Q: What does r2SCAN+rVV10 give for a (110)-oriented Sb2Te2S surface (Pnma, no. 62) (top layer Te, then Te, Sb and Sb)?
A: The surface formation energy is 0.29 J m⁻².

Task: estimate the r2SCAN+rVV10 result for a (111)-oriented Cu2CdSiTe2Se2 surface (Fmm2, no. 42).
Answer: surface formation energy 0.52 J m⁻²

Q: What does r²SCAN give for the (301) surface of Li2BeSiSe4 (I-4)?
A: The surface formation energy is 0.50 J m⁻².

Q: What does r²SCAN give for the (110) surface of SrOs3RhB4 (P-1)?
A: The surface formation energy is 1.93 J m⁻².

Q: What does r2SCAN+rVV10 give for a (100)-oriented BiF5 surface (I4/m, no. 87) (top layer F, then F)?
A: The surface formation energy is 0.18 J m⁻².

Q: What does HSE give for a (100)-oriented Hf5C4N surface (C2/m, no. 12) (4.7 Å film) (remark: doubtful: it includes the strain energy of another functional's geometry)?
A: The surface formation energy is 4.52 J m⁻².

Task: estimate the r2SCAN+rVV10 result for the (10-14) surface of Bi2AsTe (R-3m) (ending in Bi over AsTe).
Answer: surface formation energy 0.40 J m⁻²

Task: estimate the r²SCAN result for a (501)-oriented V-phase Ti4Ni4Si7 surface (no spin).
Answer: surface formation energy 2.02 J m⁻²

Q: What does r²SCAN give for a (01-12)-oriented Sr2SF2 surface (P-3m1, no. 164)?
A: The surface formation energy is 0.54 J m⁻².

Task: estimate the r²SCAN result for the (311) surface of ZrPd6Sn (Fm-3m).
Answer: surface formation energy 1.76 J m⁻²

Task: estimate the r²SCAN result for a (010)-oriented Sc2Pt3Si2 surface (Pbam, no. 55) (top layer Sc, then Si).
Answer: surface formation energy 1.93 J m⁻²

Q: What does r²SCAN give for a (211)-oriented ordered Ge0.875Si0.125 surface (P-43m, no. 215) (remark: may be polar)?
A: The surface formation energy is 1.26 J m⁻².

Task: estimate the r²SCAN result for a (0001)-oriented TiAl4C4 surface (P-3m1, no. 164).
Answer: surface formation energy 1.13 J m⁻²

Q: What does r²SCAN give for a (10-2)-oriented Pt9Al surface (P-1, no. 2)?
A: The surface formation energy is 1.61 J m⁻².

Task: estimate the r2SCAN+rVV10 result for a (100)-oriented Cu2ZnGeTe2S2 surface (C2, no. 5).
Answer: surface formation energy 0.52 J m⁻²

Task: estimate the r²SCAN result for the (110) surface of VWGeSi3 (P4mm) (11.3 Å film).
Answer: surface formation energy 2.18 J m⁻²